formula, case, method, "shift of the outer O atoms toward the vacuum, relative to the slab midplane [Å]"
beta-PbO2(110), "outermost layer O, subsurface Pb2O2", r²SCAN, 0.09